Calculated properties

Task: estimate the r2SCAN result for Ga2Mg3O6 [C2/m].
Answer: average electron effective mass 0.34 m0

Task: estimate the revTPSS result for rock-salt MgS.
Answer: average electron effective mass 0.35 m0

Q: What does rSCAN give for Al2GaP2As [P3m1]?
A: The average electron effective mass is 0.34 m0.

Q: What does r2SCAN give for WLaN3 [R3c]?
A: The average electron effective mass is 1.06 m0.

Q: What does PBE+D3 give for hexagonal Li3P (+1.5% equibiaxial strain in (11-20))?
A: The average electron effective mass is 0.30 m0.

Q: What does WC give for hexagonal Li3Sb?
A: The average electron effective mass is 0.28 m0.

Q: What does LDA give for TiSiC2 [P3m1] (+2% strain applied along the [0001] axis) (remark: doubtful)?
A: The average electron effective mass is 0.25 m0.

Task: estimate the r2SCAN result for BN [F-43m].
Answer: average electron effective mass 0.37 m0